{"compound": "Ba4PtZn3", "space_group": "Pmm2, #25", "method": "DFT (r2SCAN)", "remark": "metallic, and in good metals electrons carry most of the heat", "bulk modulus divided by modulus of rigidity": 3.27, "vl [km/s]": 2.33, "shear sound velocity [km/s]": 1.09, "average elastic wave velocity vm [km/s]": 1.22, "ΘD [K]": 112, "minimum lattice thermal conductivity κ_min [W/m-K]": 0.24}
{"compound": "Sc3IrPd2Sn3", "space_group": "P-62m", "method": "DFT (r2SCAN)", "remark": "metallic, and in good metals electrons carry most of the heat", "bulk modulus divided by modulus of rigidity": 2.37, "vl [km/s]": 4.70, "shear sound velocity [km/s]": 2.44, "average elastic wave velocity vm [km/s]": 2.73, "ΘD [K]": 303, "minimum lattice thermal conductivity κ_min [W/m-K]": 0.74}